CoNiB (space group No. 69)
functional: PBEsol
volume of the unit cell: 201.2 Å³
number of formula units Z: 8

Y2Mn3CoSi4 (space group No. 115)
functional: r2SCAN
remark: doubtful
volume of the unit cell: 155.9 Å³
number of formula units Z: 1

MgCo3O4 (space group No. 6)
functional: rigid-ion Morse (force field)
unit cell volume (8 atoms): 95.99 Å³

Ir2Sn2SeS (space group No. 7)
functional: SevenNet-0 (machine-learned potential)
cell volume V: 239.6 Å³
number of formula units Z: 2
volume per atom: 19.97 Å³

CaLa3Au2 (space group No. 26)
functional: r2SCAN
unit cell volume (Z = 2): 363.6 Å³

Mo2FeCoIrPt3 (space group No. 99)
functional: r2SCAN
unit cell volume: 114.6 Å³
number of formula units Z: 1
volume per atom: 14.33 Å³

Mn3Si4 (space group No. 139)
functional: r2SCAN
unit-cell volume (Z = 2): 151.9 Å³

Ti2NbAl2 (space group No. 38)
functional: r2SCAN+rVV10
cell volume (10 atoms): 164.6 Å³

yavapaiite-type BaHf(PO4)2
functional: r2SCAN+rVV10
unit cell volume (Z = 2): 349.7 Å³

Ca3AgAu4 (space group P4/mmm)
functional: r2SCAN
unit cell volume (8 atoms): 175.1 Å³

C14H13BClF2N3O (space group No. 2)
functional: r2SCAN+rVV10
volume of the unit cell: 653.8 Å³
number of atoms in the cell: 70

MnMo2Cl10 (space group P-1)
functional: r2SCAN+U+rVV10
unit cell volume: 1280 Å³
number of atoms in the cell: 52

HfTaC2 (space group R-3m)
functional: PBE
volume of the unit cell (hexagonal axes): 141.8 Å³
number of formula units Z: 3
volume per atom: 11.82 Å³

SrIr4P3 (space group No. 123)
functional: MS-PBEl
conventional cell volume: 135.3 Å³
number of formula units Z: 1
volume per atom: 16.91 Å³

Na2CaTiS4 (space group No. 5)
functional: r2SCAN+rVV10
volume of the conventional unit cell: 325.3 Å³
number of formula units Z: 2
volume per atom: 20.33 Å³

NbW2CN2 (space group No. 8)
functional: rev-vdW-DF2
unit cell volume: 125.5 Å³
number of atoms in the cell: 12
volume per atom: 10.46 Å³

NiAs-type nickel selenide
functional: PET-OMat-S (machine-learned potential)
unit cell volume: 61.57 Å³
number of atoms in the cell: 4

iridium(III) sulfide (space group No. 60)
functional: LAK
unit-cell volume (Z = 4): 327.2 Å³
volume per atom: 16.36 Å³

CdSiP2 (space group Pca21)
functional: r2SCAN+rVV10
unit cell volume: 674.2 Å³
number of formula units Z: 8
volume per atom: 21.07 Å³

Ba2Ca3B2C3N4 (space group Fmmm)
functional: r2SCAN
unit cell volume (56 atoms): 887.0 Å³

Au3VTe4 (space group P-43m)
functional: LDA
unit-cell volume (Z = 1): 226.0 Å³

Zn2PdO4 (space group No. 74)
functional: r2SCAN
unit-cell volume (Z = 4): 307.4 Å³

HoRhGe2 (space group No. 71)
functional: r2SCAN
unit-cell volume: 594.2 Å³
number of atoms in the cell: 32

BaZnF4 (space group Cmc21)
functional: PBE0
unit cell volume: 364.8 Å³
number of formula units Z: 4